First-principles data

- Pb4SrTe5 in R-3m: r2SCAN cell volume V (hexagonal axes) 1067 Å³, number of atoms in the cell 30
- B5N2As3 in Imm2: PET-OMat-S (machine-learned potential) volume of the conventional unit cell 208.0 Å³, number of formula units Z 2